{"formula": "Pd4BaB", "sg": "P6/mmm, no. 191", "xc": "DFT-r2SCAN", "plasma frequency [eV]": 3.26, "rms Fermi velocity [×10⁵ m/s]": 5.41, "resistivity times mean free path [×10⁻¹⁶ Ω m²]": 26.7, "lowest plasma frequency [eV]": 3.14, "highest plasma frequency [eV]": 3.49, "resistivity times mean free path along best axis [×10⁻¹⁶ Ω m²]": 24.2}
{"formula": "NaAuI4O12", "sg": "P1, no. 1", "case": "Na-on-Au antisite (NaAu), host decomposition products as atomic reservoirs", "xc": "r2SCAN with HSE06 band edges", "remark": "further charges may be stable", "formation energy with Fermi level in mid gap [eV]": 1.51}